We ran r2SCAN+rVV10 and r2SCAN on tetragonal CuSrPS4 (I-4, No. 82) and found that its band center of the strongest IR absorption is 525 cm-1, its integrated intensity of the strongest infrared absorption band is 1001 km/mol, its IR intensity summed over all modes is 1951 km/mol and its frequency of the highest polar LO mode is 553 cm-1.

We ran r2SCAN with spin–orbit coupling on tetragonal CaBaSi (P4/nmm, No. 129) (remark: The undoped crystal's own electrons and holes change the coefficient by 10 μV/K or more up to 10¹⁸ per cm³ at 300 K, up to 10²⁰ at 600 K and up to 10²⁰ at 900 K, and the second set's often at heavier doping and lower temperature too. Those values, of which some even have their sign reversed, hang on the gap, and on giving electrons and holes the same relaxation time. r2SCAN usually makes a gap too narrow. HSE06 gives these bands a gap of 0.44 eV) and found that its undoped Seebeck coefficient at 300 K in the density-of-states scattering model is -347 μV/K, its undoped Seebeck coefficient at 600 K in the density-of-states scattering model is -187 μV/K and its undoped Seebeck coefficient at 900 K in the density-of-states scattering model is -132 μV/K.

When triclinic CoMgO3 (P-1, No. 2) is calculated with r2SCAN+U, the principal EFG component Vzz at the Mg site is 0.48 ×10²¹ V/m², the asymmetry parameter of the electric field gradient at Mg is 0.26, the magnitude of CQ(Mg) is 2.31 MHz, the highest NQR transition frequency for Mg is 0.683 MHz, the principal EFG component Vzz at the Co site is -16.0 ×10²¹ V/m² and the asymmetry parameter of the electric field gradient at Co is 0.07.

When cubic Ag3GeO4 (P-43n, No. 218) is calculated with r2SCAN, the highest NQR transition frequency for O is 0.994 MHz.